- HfSe2IBr (C2, no. 5): MACE-MPA-0+D3(BJ) (machine-learned potential) cell volume V 579.7 Å³, number of atoms in the cell 20, volume per atom 28.98 Å³
- TaFe6Ga (P4/mmm): PET-OMat-S (machine-learned potential) unit cell volume 100.2 Å³, number of formula units Z 1, volume per atom 12.53 Å³
- AlInSi2O6 (P312): r²SCAN+D3(BJ) unit cell volume 125.5 Å³, number of formula units Z 1
- Cs2TlAs7 (P2_12_12_1, no. 19): r²SCAN+rVV10 cell volume V (Z = 4) 1351 Å³
- Ta2SiP (P4mm, no. 99): HSE12s cell volume V 61.60 Å³, number of formula units Z 1
- YAgV3O8 (P3m1, no. 156): PBE+U unit-cell volume (Z = 1) 161.7 Å³
- NbRe (Cmmm, no. 65): mBEEF unit cell volume (Z = 2) 62.48 Å³
- SiSn (P6_3mc, no. 186): DFT (PBEsol) unit-cell volume 107.6 Å³, number of atoms in the cell 4, volume per atom 26.89 Å³
- Sr2PtCoSi2 (P-4m2, no. 115): MACE-MPA-0 (machine-learned potential) (remark: doubtful: it relaxed to a cell whose proportions differ from the given one's by over 8%) unit cell volume (6 atoms) 141.8 Å³
- ScTiZn4Al2 (P4/mmm, no. 123): DFT (r2SCAN) unit-cell volume 124.3 Å³, number of atoms in the cell 8, volume per atom 15.53 Å³
- TlScCr2O8 (P-3m1, no. 164): DFT (r2SCAN) cell volume (Z = 1) 200.4 Å³, volume per atom 16.70 Å³
- CoTa2O7 (C2/c, no. 15): r²SCAN+U+rVV10 cell volume V 450.8 Å³, number of formula units Z 4, volume per atom 11.27 Å³
- Sc2PN (P4/mmm, no. 123): r²SCAN+D3(BJ)-ATM volume of the conventional unit cell 60.31 Å³, number of atoms in the cell 4, volume per atom 15.08 Å³
- BaMg5Si2 (Immm, no. 71): DFT (r2SCAN) volume of the conventional unit cell (16 atoms) 381.9 Å³
- Ga7As4Sb3 (R3m, no. 160): HISS cell volume (hexagonal axes) 1046 Å³, number of atoms in the cell 42
- V12GaCoRh2 (Fm-3, no. 202): DFT (PBEsol) unit cell volume (Z = 4) 823.9 Å³
- Pd4InSb3 (Imm2): r²SCAN+rVV10 volume of the unit cell (16 atoms) 321.4 Å³, volume per atom 20.09 Å³
- Rb2Na2CeS4 (C2/m, no. 12): r²SCAN+rVV10 unit-cell volume (Z = 2) 489.6 Å³
- Cu5AgO2 (Cm): MACE-MPA-0 (machine-learned potential) conventional cell volume 198.4 Å³, number of formula units Z 2
- Cr2N (P63/mmc): PET-MAD-S 1.6 (machine-learned potential) unit cell volume 54.61 Å³, number of atoms in the cell 6, volume per atom 9.102 Å³
- CsMgBr3 (P6_3/mmc, no. 194): DFT (PBEsol) unit cell volume (Z = 2) 319.3 Å³
- Sr16Al24O48Se3Cl (F-43m, no. 216): DFT (r2SCAN) volume of the unit cell (368 atoms) 6492 Å³
- Hf3Zr3PdBi2 (P-62m, no. 189): DFT (r2SCAN) unit cell volume (9 atoms) 201.0 Å³
- Al5SeS4 (Immm): PET-OMAD-S (machine-learned potential) unit cell volume 343.0 Å³, number of formula units Z 2
- Ti4CoPt (P4/mmm, no. 123): SOGGA unit cell volume 87.28 Å³, number of atoms in the cell 6, volume per atom 14.55 Å³
- C3Si5 (R3m, no. 160): DFT-LDA unit-cell volume (hexagonal axes) 279.4 Å³, number of atoms in the cell 24
- Zr4AgZn (P4/mmm): MACE-MPA-0 (machine-learned potential) conventional cell volume (6 atoms) 125.4 Å³
- CsTmZnTe3 (Cmcm, no. 63): r²SCAN0 cell volume (Z = 4) 864.5 Å³
- YPaO4 (I4_1/amd, no. 141): r²SCAN+D3(BJ) unit-cell volume (24 atoms) 306.5 Å³
- Mg5Se2Te3 (I-4m2, no. 119): DFT-LDA unit cell volume (20 atoms) 601.7 Å³, volume per atom 30.09 Å³
- Cu2ZnO2 (P2_12_12_1, no. 19): DFT (r2SCAN) unit cell volume 261.8 Å³, number of formula units Z 4
- CuHSe (P-1, no. 2): r²SCAN+D3(BJ) unit-cell volume (Z = 2) 103.6 Å³, volume per atom 17.27 Å³